Simulation summary

tetragonal AgNdCl₄ (space group P4/nbm, tetragonal) by r2SCAN+rVV10 (on a learned potential's structures, which DFT didn't relax again where its forces were small, with any size correction from that potential's own relaxations) => E_m(V_Cl) along the lowest-barrier path 0.20 eV